Cs2SnAs2Se9 in P21 was studied in r2SCAN+rVV10, where its conduction-band effective mass equals 0.49 m_0. Ba2ZrSnN4 in I-4 was studied in r²SCAN, where its conduction-band effective mass equals 0.46 m_0. CsBaMnS4 in P21/m was studied in r2SCAN+rVV10, where its conduction-band effective mass equals 1.40 m_0. Within GGA-PBEsol, Ag4SiGeS6 in Cm is found to have a conduction-band effective mass of 0.16 m_0. Pb3GeS3Se in R3m (on the lattice of Pb3SnS3Se) was studied in GGA-PBEsol, where its conduction-band effective mass equals 0.16 m_0. Within GGA-PBEsol, MgHg2F6 in P-31m is found to have a conduction-band effective mass of 0.42 m_0. Within r²SCAN, Cd3Al3Sb2AsSe3 in Cm is found to have a conduction-band effective mass of 0.12 m_0. Within r2SCAN+U, pyrochlore Yb2Mn2O7 is found to have a conduction-band effective mass of 25.00 m_0. Within HLE17, Hf3S5Se in Cm (+0.75% shear strain between [010] and [100]) (remark: doubtful) is found to have a conduction-band effective mass of 0.69 m_0. Within r2SCAN+U, CsNiGaF6 in Imma is found to have a conduction-band effective mass of 1.10 m_0. Within r²SCAN, Bi2TaNbO8 in P2/c is found to have a conduction-band effective mass of 0.51 m_0. Within HLE16, SrAg2Te2 in P-3m1 is found to have a conduction-band effective mass of 0.20 m_0. Sc2Te3 (scandium(III) telluride) in R-3c was studied in r2SCAN+D3(BJ) (remark: doubtful), where its conduction-band effective mass equals 0.70 m_0. C6Cl4S6Ru2 in C2/m (at 2 GPa) was studied in r2SCAN+rVV10 (remark: doubtful), where its conduction-band effective mass equals 0.91 m_0. CdO (cadmium oxide) in R3m was studied in r²SCAN, where its conduction-band effective mass equals 0.06 m_0. As measured, CdO (Fm-3m) has an electron mass of 0.14 m_e. Within r2SCAN+rVV10, CsAsSe2 in Pbca is found to have a conduction-band effective mass of 0.89 m_0. zircon-type lutetium orthovanadate was studied in r²SCAN, where its conduction-band effective mass equals 1.21 m_0. Within r²SCAN, Li4Ba4BiSb3 in I4mm (remark: doubtful) is found to have a conduction-band effective mass of 0.58 m_0. Sr2Sc2O5 in P4/mmm was studied in r²SCAN, where its conduction-band effective mass equals 0.79 m_0. Sr4AsBiO in I4mm was studied in MGGAC, where its conduction-band effective mass equals 0.29 m_0. Within r²SCAN, zinc-blende lanthanum nitride is found to have a conduction-band effective mass of 0.42 m_0. C18H12N2NiS2 in P21/c was studied in r2SCAN+rVV10, where its conduction-band effective mass equals 4.50 m_0. Within r²SCAN, MnHfO3 in R-3 (remark: doubtful) is found to have a conduction-band effective mass of 0.62 m_0. Na2CaVCl6 in R3 was studied in r2SCAN+U, where its conduction-band effective mass equals 5.20 m_0. melilite-type Y2Be2SiO7 was studied in r²SCAN, where its conduction-band effective mass equals 0.78 m_0. Within HSE06+SOC, luzonite (Cu3AsS4) is found to have a conduction-band effective mass of 0.48 m_0. Within r2SCAN+rVV10, Cs2PtI2Cl4 in I4/mmm is found to have a conduction-band effective mass of 0.07 m_0. Within r²SCAN, NaTmMo2O8 in I-4 is found to have a conduction-band effective mass of 2.30 m_0. NaAu(SO4)2 in P21/c was studied in r²SCAN, where its conduction-band effective mass equals 21.00 m_0. Within r²SCAN, CaAg2PdF6 in C2/m is found to have a conduction-band effective mass of 14.00 m_0. CaAu2SiSe4 in I222 was studied in GGA-PBEsol (remark: doubtful: it relaxed to a cell whose proportions differ from the given one's by over 8%), where its conduction-band effective mass equals 0.25 m_0. C20H14F2 in P21/c was studied in r2SCAN+rVV10, where its conduction-band effective mass equals 3.90 m_0.